* Y3Pt2Ni3 (P-62m): SevenNet-0 (machine-learned potential) conventional cell volume 151.2 Å³, number of formula units Z 1
* ordered Mg0.5Zn0.5LaIn (C2/m): r2SCAN+SOC cell volume 331.8 Å³, number of atoms in the cell 12